Calculated properties

[r²SCAN+rVV10] C12H12BrP (C2/m): energy above the ground-state hull = 174 meV atom⁻¹, cohesive energy = 4.86 eV atom⁻¹, ρ = 1.57 g/cm³